Within r²SCAN+U, CaNi2O4 in Pbcm is found to have an average Bader charge of Ca of 1.57 e, an average Bader charge of Ni of 1.43 e and an average Bader charge of O of -1.11 e.
Within r2SCAN, FeMn4Nb5 in P4/mmm is found to have an average Bader charge of Nb of 0.74 e, an average Bader charge of Mn of -0.73 e and an average Bader charge of Fe of -0.77 e.
Fe2ZnO4 in R3m was studied in r²SCAN+U, where its average Bader charge of Zn equals 1.35 e, its average Bader charge of Fe equals 1.90 e and its average Bader charge of O equals -1.29 e.
Within r2SCAN, Ca3HfZr2N6 in C2/m is found to have an average Bader charge of Ca of 1.43 e, an average Bader charge of Hf of 2.37 e, an average Bader charge of Zr of 2.32 e and an average Bader charge of N of -1.88 e.
ZnPt4Y in F-43m was studied in r2SCAN, where its average Bader charge of Y equals 1.87 e, its average Bader charge of Pt equals -0.58 e and its average Bader charge of Zn equals 0.46 e.
Within r²SCAN+rVV10, C20H32O2Si4 in P-1 is found to have an average Bader charge of H of 0.03 e, an average Bader charge of Si of 3.05 e, an average Bader charge of C of -0.48 e and an average Bader charge of O of -1.70 e.
PtSrBa in P3m1 was studied in r²SCAN+rVV10, where its average Bader charge of Ba equals 0.94 e, its average Bader charge of Sr equals 0.91 e and its average Bader charge of Pt equals -1.85 e.
Within r2SCAN, YLa3S4 in C2/m is found to have an average Bader charge of La of 1.54 e, an average Bader charge of Y of 1.82 e and an average Bader charge of S of -1.61 e.
C4H8Cl4O2Te in Cmcm was studied in r²SCAN+rVV10, where its average Bader charge of C equals 0.45 e, its average Bader charge of H equals 0.07 e, its average Bader charge of O equals -1.10 e, its average Bader charge of Te equals 1.94 e and its average Bader charge of Cl equals -0.51 e.
LaCa5 in P-6m2 was studied in r2SCAN, where its average Bader charge of La equals -1.48 e.
Within r2SCAN, CuCoHf4 in P4/mmm is found to have an average Bader charge of Hf of 0.62 e, an average Bader charge of Co of -1.32 e and an average Bader charge of Cu of -1.18 e.
FeHf4S8 in C2/m was studied in r2SCAN, where its average Bader charge of Fe equals 0.93 e, its average Bader charge of Hf equals 2.13 e and its average Bader charge of S equals -1.18 e.
V3Tl2RbF12 in R-3m was studied in r²SCAN+U, where its average Bader charge of Rb equals 0.91 e, its average Bader charge of Tl equals 0.90 e, its average Bader charge of V equals 2.13 e and its average Bader charge of F equals -0.76 e.
Within r2SCAN, Zn2YSr in P4/mmm is found to have an average Bader charge of Sr of 1.25 e, an average Bader charge of Y of 1.48 e and an average Bader charge of Zn of -1.36 e.
Within r2SCAN, PaNaOSe2 in Cmcm is found to have an average Bader charge of Na of 0.86 e, an average Bader charge of Pa of 2.48 e, an average Bader charge of O of -1.19 e and an average Bader charge of Se of -1.08 e.
colquiriite AlCaLiF6 was studied in r2SCAN, where its average Bader charge of Li equals 0.92 e, its average Bader charge of Ca equals 1.72 e, its average Bader charge of Al equals 2.64 e and its average Bader charge of F equals -0.88 e.